First-principles data

Y2CuSn (Amm2, No. 38)
functional: r2SCAN meta-GGA
cell volume per atom: 25 Å3/atom